Simulation summary

[PBEsol+DMFT] cubic TaCo2Al (Fm-3m, #225), ε_biax = +2% in the (110) plane, all other strains zero: electronic specific heat coefficient = 21.404 mJ/(mol K²)
[PBEsol+DMFT] rhombohedral CuS (R3m, #160): electronic specific heat coefficient = 3.320 mJ/(mol K²)
[DFT-r2SCAN] orthorhombic Mg2GeSe4 (Pnma, #62): constant-volume heat capacity at 50 K = 53.2 J/(mol K), constant-volume heat capacity at 100 K = 109.9 J/(mol K), constant-volume heat capacity at 200 K = 151.9 J/(mol K), constant-volume heat capacity at 298 K = 163.8 J/(mol K), constant-volume heat capacity at 600 K = 171.5 J/(mol K), constant-volume heat capacity at 1000 K = 173.6 J/(mol K)
[PBEsol+DMFT] Ta5Mn4Fe (P4/mmm): electronic specific heat coefficient = 13.41 mJ/(mol K²)
[DFT-r2SCAN] cubic Bi4Pd6O19 (I23, #197): ΔE_hull = 78 meV atom⁻¹, cohesive energy = 3.73 eV/atom, DOS at the Fermi level = 0.49 per eV per atom, γ_bare = 33.3 mJ/(mol K²), density = 8.44 g/cm3, formation energy per atom including spin-orbit coupling = -0.641 eV/atom
[PET-OMat, anharmonic (SCPH), at 300 K, on a structure that the potential relaxed and DFT didn't] tetragonal Mn3FeO4 (I-42m, #121), temperature: 300: mean atomic volume at 300 K by SCPH with a machine-learned force field (MLFF) = 14.13 Å³ per atom, vibrational entropy at 300 K by SCPH in a learned potential = 199.2 J/(mol K)
[DFT-PBEsol] orthorhombic LuPtSi (Pnma, #62): frequency of the lowest Γ-point optical mode (negative values denote imaginary frequencies) = 82.48 cm^-1, α_V/3 (300 K) = 8.922 ppm/°C, thermodynamic Grüneisen parameter γ_th at 300 K = 1.825, C_p(300 K) = 71.73 J/(mol K), standard entropy at 298.15 K = 107.31 J/(mol K)
[r2SCAN+rVV10] rhombohedral CsPrS2 (R-3m, #166): constant-volume heat capacity at 50 K = 38.4 J/(mol K), constant-volume heat capacity at 100 K = 68.8 J/(mol K), constant-volume heat capacity at 200 K = 89.6 J/(mol K), constant-volume heat capacity at 298 K = 94.8 J/(mol K), constant-volume heat capacity at 600 K = 98.4 J/(mol K), constant-volume heat capacity at 1000 K = 99.2 J/(mol K)
[PBEsol+DMFT] Ti3Pt2PdIn2Al (Amm2): electronic specific heat coefficient = 14.139 mJ/(mol K²)
[PBEsol+DMFT] LaPd4Sn6, film, in (001) orientation,, ≈10-Å-thick layer with the outermost Sn substituted by Ge, indices in the ordered crystal's lattice basis: electronic specific heat coefficient = 11.78 mJ/(mol K²)
[DFT-r2SCAN] cubic BaZn (Pm-3m, #221): constant-volume heat capacity at 50 K = 36.0 J/(mol K), constant-volume heat capacity at 100 K = 45.8 J/(mol K), constant-volume heat capacity at 200 K = 48.8 J/(mol K), constant-volume heat capacity at 298 K = 49.4 J/(mol K), constant-volume heat capacity at 600 K = 49.8 J/(mol K), constant-volume heat capacity at 1000 K = 49.8 J/(mol K)
[DFT-r2SCAN] hexagonal LaRhS (P-6m2, #187): ΔE_hull = 112 meV atom⁻¹, cohesive energy = 5.64 eV/atom, DOS at the Fermi level = 0.10 per eV per atom, γ_bare = 0.66 mJ/(mol K²), density = 7.63 g/cm3